r2SCAN predicts that calcium ferrite-type CaAl2O4 in Pnma has a volume of the unit cell (28 atoms) of 262.6 Å³.

PBEsol predicts that MgZnO2 in R-3m has a volume of the unit cell (hexagonal axes) of 114.4 Å³, a number of formula units Z of 3 and a volume per atom of 9.532 Å³.

PBEsol gives KLaTiO4 in P4/nmm a volume of the unit cell of 195.3 Å³, a number of formula units Z of 2 and a volume per atom of 13.95 Å³.

PBEsol gives FeCo2Pd3 in Cm a volume of the unit cell of 154.0 Å³, a number of formula units Z of 2 and a volume per atom of 12.83 Å³.

PBEsol predicts that Hf2CP in P-3m1 has a volume of the unit cell (Z = 1) of 59.21 Å³.

PET-OMat-S (machine-learned potential) gives TaNb in Pm-3m a volume of the unit cell (2 atoms) of 36.53 Å³ and a volume per atom of 18.27 Å³.

MACE-MPA-0 (machine-learned potential) gives Heusler Ru2TiSn a volume of the unit cell of 244.3 Å³ and a number of formula units Z of 4.

PET-OMat-S (machine-learned potential) predicts that TaNbCN in R3m has a volume of the unit cell (hexagonal axes, Z = 3) of 134.8 Å³ and a volume per atom of 11.23 Å³.

r2SCAN gives NiRuRh4 in Pmmm a volume of the unit cell of 79.68 Å³ and a number of formula units Z of 1.

PBEsol predicts that tin(IV) sulfide in P4_2/mnm has a volume of the unit cell of 139.5 Å³, a number of atoms in the cell of 6 and a volume per atom of 23.25 Å³.

r2SCAN+D3(BJ) gives Mg2GeSn in I4/mmm a volume of the unit cell (8 atoms) of 164.9 Å³.

LDA gives Mn7Co in Im-3m (remark: doubtful) a volume of the unit cell (16 atoms) of 161.1 Å³.

SCAN predicts that NaLaAuBi in F-43m has a volume of the unit cell of 435.1 Å³ and a number of formula units Z of 4.

PBEsol predicts that Ta5Fe in Cmmm has a volume of the unit cell (Z = 2) of 195.9 Å³.

PBE predicts that Pb5STe4 in I4/mmm has a volume of the unit cell of 677.3 Å³ and a number of atoms in the cell of 20.

PBEsol predicts that CaRhNiSi2 in I-4m2 has a volume of the unit cell of 155.7 Å³ and a number of atoms in the cell of 10.